Calculated properties

crystal & symmetry & functional & remark & result \\
\hline
Zr5MoSi4 & P4/m & r2SCAN meta-GGA & - & unit-cell volume 179.1 Å³; number of atoms in the cell 10; volume per atom 17.91 Å³ \\
N3 Sc2 Y1 & No. 164 & GGA-PBE & - & unit-cell volume (6 atoms) 75.30 Å³ \\
Cs1 S2 V1 & No. 15 & PET-OMat-S (machine-learned potential) & - & unit-cell volume 506.8 Å³; number of atoms in the cell 16 \\
Co3 Ni3 Pt2 & No. 47 & PET-OMat-S (machine-learned potential) & - & unit-cell volume 97.22 Å³; number of formula units Z 1 \\
ordered Ba0.5Sr0.5 & No. 221 & PET-OMAD-S (machine-learned potential) & - & unit-cell volume (2 atoms) 110.6 Å³ \\
LuZnPO & R-3m & MACE-MPA-0 (machine-learned potential) & - & unit-cell volume (hexagonal axes) 384.3 Å³; number of formula units Z 6 \\
Al1 Ge2 Y3 & No. 62 & r2SCAN meta-GGA & - & unit-cell volume 565.2 Å³; number of atoms in the cell 24 \\
B8 BeTe & - & vdW-DF-cx & - & unit-cell volume 76.68 Å³; number of formula units Z 2 \\
Mo2 N3 W1 & No. 194 & GGA-PBE & - & unit-cell volume 121.0 Å³; number of formula units Z 2 \\
Fe1 Mn1 Pt6 & No. 123 & r2SCAN meta-GGA & - & unit-cell volume 118.8 Å³; number of atoms in the cell 8; volume per atom 14.85 Å³ \\
K2TaNbO6 & Fm-3m & r2SCAN meta-GGA & - & unit-cell volume 509.4 Å³; number of formula units Z 4 \\
C4H7GaO8 & No. 72 & r2SCAN+rVV10 & - & unit-cell volume 1475 Å³; number of formula units Z 8 \\
CdIn & R-3m & GGA-PBE & - & unit-cell volume (hexagonal axes, 6 atoms) 152.0 Å³ \\
NaInPbO4 & I-4 & GGA-PBEsol & - & unit-cell volume (14 atoms) 264.6 Å³ \\
LiFeTi2O6 & R3 & r2SCAN meta-GGA & not the ground state & unit-cell volume (hexagonal axes, 30 atoms) 301.4 Å³ \\
Fe1 Mn1 Ni1 & No. 156 & PET-OMat-S (machine-learned potential) & - & unit-cell volume (Z = 1) 31.98 Å³ \\